{"formula": "Ba4InGa5Si2", "sg": "Imm2, No. 44", "xc": "HSE06", "unit cell volume [Å³]": 696.5, "number of formula units Z": 2, "volume per atom [Å³]": 29.02}